Simulation summary

| Formula | Symmetry | Functional | Result |
|---|---|---|---|
| AsCuGa2S2 | I-4m2 | HSE06+D3 | cell volume V 233.8 Å³; number of formula units Z 2 |
| AlB2-type zirconium diboride | P6/mmm | r²SCAN | volume of the conventional unit cell (3 atoms) 30.86 Å³; volume per atom 10.29 Å³ |